Crystal; Symmetry; Functional; Result; measured
rock-salt HfC; Fm-3m; PBEsol; "average linear CTE at 300 K 5.338 10⁻⁶/K; Grüneisen γ(300 K) 1.601; constant-pressure heat capacity (Cp) at 300 K 37.90 J/(mol K); entropy at 298.15 K 38.80 J/(mol K)"; linear thermal expansion coefficient 6.3 10⁻⁶/K (ceramic, mean up to the given temperature), heat capacity 38.2 J/(mol K), standard entropy 9.85 cal/(mol K) (298 K)
B2 C6 Ca1; P6/mmm; PBEsol, quasi-harmonic to first order, at constant pressure, with the electrons' part, if any; heat capacity at constant pressure at 300 K by PBEsol 101.7 J/(mol K); -
Pd3 Tl7; P63mc; a learned potential, quasi-harmonic to first order, at constant pressure, on a structure that the potential relaxed and DFT didn't; constant-pressure heat capacity at 300 K from a machine-learning potential 261 J/(mol K); -
Cu1 Ge2 P2; I41/amd; PBEsol, quasi-harmonic to first order, at constant pressure, with the electrons' part, if any; heat capacity at constant pressure at 300 K by PBEsol 113.0 J/(mol K); -
fluorite-type PbF2; -; PET-OMAD-S (machine-learned potential); "average linear CTE at 300 K 34.59 10⁻⁶/K; Grüneisen γ(300 K) 3.127; constant-pressure heat capacity (Cp) at 300 K 78.09 J/(mol K); entropy at 298.15 K 114.48 J/(mol K)"; linear thermal expansion coefficient 29 10⁻⁶/K (cubic, single crystal), Grüneisen parameter 2.08 (fluorite, thermal expansion data), heat capacity 74.27 J/(mol K) (beta, 298.15 K), standard entropy 27.35 cal/(mol K) (β, 298 K)
C2 Nb1 Ta1; R-3m; PBEsol; entropy at 298.15 K 76.44 J/(mol K); -
rock-salt ScSb; Fm-3m; PET-OMAD-S (machine-learned potential); "average linear CTE at 300 K 13.42 10⁻⁶/K; Grüneisen γ(300 K) 1.697; constant-pressure heat capacity (Cp) at 300 K 48.44 J/(mol K); entropy at 298.15 K 71.38 J/(mol K)"; -
Cu2 Mg2 Si1 Zn1; Cmcm; PET-MAD corrected by r2SCAN, by thermodynamic integration; "ΔH_fus (DFT-corrected potential) 101.4 kJ/mol; volume change on melting (DFT-corrected potential) 9.5 %"; -